| crystal | space group | theory | result |
|---|---|---|---|
| BiCd₃I₃ | R3m | r2SCAN+rVV10 | volume of the unit cell (hexagonal axes, Z = 3) 815.6 Å³; volume per atom 38.84 Å³ |
| Y₂TiNiCu₂Al₃ | Amm2 | r2SCAN+rVV10 | volume of the unit cell (18 atoms) 309.5 Å³ |